DFT results

Compound & Space group & Method & Cell volume (Z = 4) [Å³] \\
\hline
CuGaSeTe & I2$_{1}$2$_{1}$2$_{1}$, orthorhombic & PET-OMAD-S (machine-learned potential) & 386.0 \\